* RbAgSiH6 [P312, #149]: DFT-r2SCAN cell volume V (9 atoms) 125.2 Å³
* FrLiZnPo2 [I-4m2, #119]: DFT-HSE06 unit cell volume 349.5 Å³, number of formula units Z 2
* SnSTe [P3m1, #156]: rev-vdW-DF2 cell volume V 161.8 Å³, number of atoms in the cell 6
* Ca3CdO4 [Pm-3m, #221]: DFT-PBEsol unit cell volume 106.8 Å³, number of atoms in the cell 8
* zinc telluride [R3m, #160]: Stillinger-Weber (force field) volume of the conventional unit cell (hexagonal axes, Z = 9) 511.1 Å³, volume per atom 28.39 Å³
* Pb4Ga4GeS12 [P-421c, #114]: r2SCAN0 unit cell volume 1012 Å³, number of atoms in the cell 42
* AgSc31Se32S16 [C2/m, #12]: r2SCANh unit cell volume 3722 Å³, number of atoms in the cell 160
* Ir2O3 [Pmn21]: DFT-r2SCAN unit cell volume 779.1 Å³, number of formula units Z 14
* SrIn5 [F-43m]: DFT (LDA) conventional cell volume (24 atoms) 635.3 Å³
* Cs3AgSe2 [R-3c, #167]: r2SCAN+rVV10 unit-cell volume (hexagonal axes, 36 atoms) 1573 Å³, volume per atom 43.70 Å³
* La3RhC4 [C2/m, #12]: DFT-r2SCAN unit cell volume 285.4 Å³, number of atoms in the cell 16
* ThCr2Si2-type NpCo2Si2: DFT-PBEsol (remark: not the ground state) cell volume 140.8 Å³, number of formula units Z 2
* Tl2Cu2SnTe4 [Fmm2, #42]: r2SCAN+rVV10 unit-cell volume (36 atoms) 1015 Å³, volume per atom 28.19 Å³
* NaLiIn2 [P4/mmm, #123]: r2SCAN+rVV10 cell volume V 91.80 Å³, number of atoms in the cell 4, volume per atom 22.95 Å³
* Fe4Pt2Pd [I4mm, #107]: EAM (force field) (remark: doubtful: it relaxed to a cell whose proportions differ from the given one's by over 8%) unit-cell volume 177.8 Å³, number of atoms in the cell 14
* Nb3S2 [I4/mmm, #139]: rev-vdW-DF2 conventional cell volume (Z = 2) 171.2 Å³